compound; symmetry; theory; high-to-low edge ratio of the lowest-lying vibrational band gap at the r2SCAN level (1 if no gap opens); phonon zero-point energy computed with the r2SCAN functional [meV atom⁻¹]; lattice vibrational entropy (r2SCAN, T = 298 K) [J/(mol K)]
copper(I) tetracyanoborate (CuBC4N4); P4̄3m; r2SCAN, harmonic; 1.12; 115.3; 198
Ni₂Ta₃; I4/mmm; r2SCAN, harmonic; 1; 27.6; 178.0